Simulation summary

1. zircon-type tantalum orthoborate: DFT (r2SCAN) ε_s 14.3
2. YSc2Se3 (P-3m1): PBEsol with the coupling to phonons electronic specific heat coefficient γ 14.59 mJ/(mol K²)
3. monoclinic La₄PNS₂ (No. 10): DFT (r2SCAN) bulk modulus B 88 GPa
4. monoclinic AgNbP₂O₈ (No. 12): r2SCAN + SOC (remark: The holes are so heavy that they may hop rather than move in bands, which the calculation assumes) thermoelectric power of the undoped crystal at 900 K -852 μV K⁻¹
5. tetragonal Mg₄CdS₅ (magnesium cadmium sulfide) (No. 119), Cd vacancy defect: r2SCAN with HSE06 band edges luminescence band width at 300 K for capture of an electron by the defect with charge -1 0.44 eV
6. monoclinic Ca₃Rh₃Ge₈ (calcium rhodium germanide) (No. 12): DFT (r2SCAN) PDOS(E_F) of calcium 3d orbitals per eV per atom of Ca 0.22, PDOS(E_F) of rhodium 4d orbitals per eV per atom of Rh 0.44, PDOS(E_F) of germanium 4s orbitals per eV per atom of Ge 0.072, PDOS(E_F) of germanium 4p orbitals per eV per atom of Ge 0.30
7. HfTeSe2S2 (P-1): SevenNet-l3i5+D3(BJ) (machine-learned potential) G_Hill 17.11 GPa, Young's modulus E in the Hill approximation 43.56 GPa, highest zone-center phonon frequency of the computed cell 307.1 cm^-1, mixing energy relative to HfTeSe₄ and HfTeS₄ in the C2/m structure 4.341 meV/atom, VRH Poisson's ratio 0.273
8. CrNi9In2 (P4/mmm): DFT (r2SCAN) principal component of the electric field gradient at the chromium site 0.16 ×10²¹ V/m², η of the EFG at Cr 0.00, magnitude of the Cr quadrupole coupling constant 0.574 MHz, highest pure quadrupole resonance frequency of chromium 0.287 MHz, principal component of the electric field gradient at the indium site 0.27 ×10²¹ V/m², η of the EFG at In 0.00
9. orthorhombic AlAs₃O₆ (No. 36): r2SCAN+rVV10 magnetic moment 0.00 μB/atom
10. CuCdO2 (I41/amd): DFT (r2SCAN) bulk modulus B 135 GPa
11. trigonal HfVS₃Se (No. 156): rVV10+SOC magnetic moment 0.17 μB/atom
12. Hg₀.₃₆₇Pb₀.₆₃₃Te (No. 225), random mixed crystal: r2SCAN+rVV10 mixing enthalpy ΔH_mix 25.0 meV/atom, Ω (regular solution model) 0.215 eV per shared site, volumetric mass density 8.36 g/cm3, volume expansion relative to Vegard's rule 4.3 %
13. monoclinic Sr₂GeTe₂S₂ (No. 11), (10-1) slab: r2SCAN+rVV10 VBM depth below vacuum 4.30 eV
14. Ta3Mn2 (P4/mmm): DFT (r2SCAN) average volume per atom 14.9 Å3/atom
15. monoclinic NiCuSb₄ (nickel copper antimonide) (No. 14): DFT (r2SCAN) computed energy gap 0.00 eV
16. Pd2RhTe6 (C2/m): r2SCAN+rVV10 average volume per atom 26.8 Å3/atom
17. Ba2LaSbO6 (R-3), Sb on La's site, in the growth that favours it most: r2SCAN with HSE06 band edges midgap formation energy 0.68 eV
18. monoclinic Sc₃Bi₂Se (scandium bismuth selenide) (No. 12): r2SCAN+rVV10 reflectance (λ = 450 nm) 43 %, reflectance (λ = 550 nm) 41 %, reflectance (λ = 633 nm) 40 %, reflectance (λ = 650 nm) 39 %
19. monoclinic Ca₃ScHf₂P₆ (calcium scandium hafnium phosphide) (No. 12): DFT (r2SCAN) average volume per atom 21.1 Å3/atom
20. monoclinic Au₂Cs₆IBr₃ (No. 12): r2SCAN+rVV10 5p orbital population per Cs atom (occupied states) 6.0, occupied Cs 5p band center relative to the valence band maximum -7.32 eV, 5d orbital population per Au atom (occupied states) 10, occupied Au 5d band center relative to the valence band maximum -1.01 eV, 5p orbital population per I atom (occupied states) 5.7, occupied I 5p band center relative to the valence band maximum -0.84 eV
21. Ta3Nb3W2 (Pmmm): DFT (r2SCAN) bulk modulus B 217 GPa
22. tetragonal Mg-Ni-Zn compound MgNiZn₂ (No. 139): DFT (r2SCAN) interband ε_2 at 3 eV 17, interband ε_2 at 5 eV 5.0
23. tetragonal La-Cu-Al compound LaCu₉Al₄ (No. 140): DFT (r2SCAN) average volume per atom 14.3 Å3/atom
24. tetragonal Nb₅Te₄ (niobium telluride) (No. 87), (120) slab: DFT-PBEsol (remark: perhaps lowered by a distortion) surface energy per unit area 0.61 J m⁻²
25. SrYLiSe3 (Cmcm): DFT-PBEsol average volume per atom 24.1 Å3/atom
26. Ag2VO2(PO4) (C2/m): DFT (r2SCAN) wavenumber shift per unit pressure of the highest-lying mode 4.8 cm-1/GPa, Gruneisen parameter of the highest phonon mode 0.32, smallest Gruneisen parameter of phonon modes at 50 cm-1 and above 0.07, bulk modulus 69 GPa
27. monoclinic PtVMoS₆ (platinum vanadium molybdenum sulfide) (No. 8), at 1 GPa: PBEsol+DMFT maximum dynamically screened moment of a d shell in the paramagnetic state 0.202 μ_B, largest instantaneous d-shell moment m_inst 1.776 μ_B, quasiparticle mass enhancement factor m*/m_b 1.129
28. tetragonal LaPt₂GaSi (lanthanum platinum gallium silicide) (No. 129): DFT (r2SCAN) E_form -1.12 eV per atom
29. triclinic C₁₀H₈O₄ (No. 2): r2SCAN+rVV10 E_above_hull 265 meV/atom, E_coh 5.19 eV per atom, volumetric mass density 1.49 g/cm3
30. monoclinic lanthanum calcium oxoborate (No. 8), substitutional N on the O site, Wyckoff position 4b at (0.32, 0.27, 0.95): r2SCAN with HSE06 band edges luminescence band width at 300 K for capture of an electron by the defect with charge 0 0.79 eV
31. monoclinic Cs₂HgUCl₆ (cesium mercury uranium chloride) (No. 11): r2SCAN+rVV10 E_above_hull 82 meV/atom, E_coh 3.68 eV per atom, volumetric mass density 4.27 g/cm3, formation energy per atom including spin-orbit coupling -2.051 eV per atom
32. NiRh3 (P4/mmm): DFT (r2SCAN) magnetic moment 0.00 μB/atom